Calculated properties

According to MACE-MPA-0 (machine-learned potential), rhombohedral NiF₃ (space group R-3c) has a volume of 12.4 Å³/atom.
At the DFT-r2SCAN level, melt-quenched amorphous Cu₆₁Si₃₉ (at.%) (remark: a learned potential made the glass; some cells are partly ordered; not converged) shows a thermopower at 300 K of 7.6 μV/K.
According to DFT-PBEsol, Ca3Cu2Ga (space group P4/mmm) (remark: without LO-TO splitting) has a highest zone-center phonon of 192 cm-1.
At the DFT-r2SCAN level, Mg3Pt12Al (space group P4/mmm) shows a width of hyperbolic range of 0.00 eV and a mean interband ε2 from 800 to 2500 nm of 36.